Simulation summary

* CuLaOS in #129, point defect N_{O}: r2SCAN with HSE06 band edges (0/1-) thermodynamic transition level above the valence band edge 0.04 eV, (0/1-) thermodynamic transition level below the conduction band edge 2.85 eV
* CuAu-ordered AlCuS2, point defect Si_{Al}: DD-RSH-CAM (1+/0) thermodynamic transition level above the valence band edge 2.68 eV, (1+/0) thermodynamic transition level below the conduction band edge 0.83 eV, (0/1-) thermodynamic transition level above the valence band edge 2.76 eV, (0/1-) thermodynamic transition level below the conduction band edge 0.74 eV